Compound & Symmetry & Functional & Remark & Total spin moment [μB/formula unit] \\
\hline
TiSi$_{2}$O$_{6}$ & C2, No. 5 & r²SCANh & - & 0.00 \\
Zr$_{3}$Al$_{3}$C$_{5}$ (zirconium aluminum carbide) & P6$_{3}$/mmc, No. 194 & GGA-PBEsol & - & 0.00 \\
layered LiTiO$_{2}$ & - & r²SCAN & the magnetic order is undecided & 0.00 \\
Zr$_{2}$BeAs (zirconium beryllium arsenide) & P2$_{1}$/m, No. 11 & r²SCAN & - & 0.00 \\
Ce2Pt4ZnPb3 & P-4m2 & r²SCAN & another spin order may be lower & 1.95 \\
Na2Mo2S3 & P-1 & r²SCAN & - & 0.00 \\
Ti$_{6}$MnGe (titanium manganese germanide) & Pm$\bar{3}$, No. 200 & r²SCAN & - & 0.00 \\
MgV$_{2}$O$_{3}$ (magnesium vanadium oxide) & I4/mmm, No. 139 & r²SCAN+U & - & 0.00 \\
TiMnFeGa intermetallic & F$\bar{4}$3m, No. 216 & r²SCAN+rVV10 & - & 4.21 \\
BaGdCuTe$_{3}$ (barium gadolinium copper telluride) & Cmcm, No. 63 & PBE+U & other calculations of this phase find no net moment & 7.00 \\
Pr$_{2}$Co$_{2}$B$_{2}$Br & I4/mmm, No. 139 & r²SCAN & 4f moments left out & 0.00 \\
SnGeSe$_{2}$ & Pm, No. 6 & r²SCAN+rVV10 & - & 0.00 \\